First-principles data

Yb2ScSi2 (P4/mbm)
functional: r²SCAN
remark: the magnetic order is undecided
magnetic moment: 0.00 μB per formula unit